Computed values

| formula | symmetry | case | functional | remark | E_surf [J/m²] |
|---|---|---|---|---|---|
| Ti₃CrCo₄Si₄ | Pmc2₁ | (011) slab | r²SCAN | - | 2.27 |
| La2O(CN2)2 | C2/c | (100) surface | r²SCAN | - | 0.53 |
| CoNiGaGe₂ | P3m1 | (112̄0) slab, spin polarization neglected | PBEsol | - | 0.97 |
| TiGe₂O₆ | Pnnm | (100) slab | r²SCAN | - | 1.03 |
| Nd₂TiVO₆ | C2/c | (101̄) slab | r²SCAN | - | 1.28 |
| Ca6PtAg5 | Cmmm | (132) surface | r²SCAN | - | 0.68 |
| LaPtSn | P6̄2m | (101̄0) slab, La-terminated, with Pt beneath | r²SCAN | - | 1.09 |
| CePd₂Si₂ | I4/mmm | (100) slab, d_slab = 4.1 Å | r²SCAN | doubtful: it includes the strain energy of another functional's geometry | 1.54 |
| Hf₅Sn₂ | R3̄m | (0001) slab | r²SCAN | - | 1.42 |
| Na₂S₂O₆·2H₂O | Pnma | (001) slab, terminated by 2 H, with O beneath | r²SCAN | - | 0.34 |
| ZnBe₃Se₄ | Pmn2₁ | (110) slab | r2SCAN+rVV10 | - | 0.60 |
| Fe₈Co | I4/mmm | (332) slab | r²SCAN | - | 2.68 |